We ran DFT (PBEsol) on BaMn2PSb (I4mm, no. 107) (AFM, alternating (110) planes) and found that its spin polarization P close to the Fermi level is -22.59 %, its maximum site-projected spin moment is 2.673 Bohr magnetons and its total energy relative to the ferromagnetically initialized calculation is 66.28 meV per Mn atom.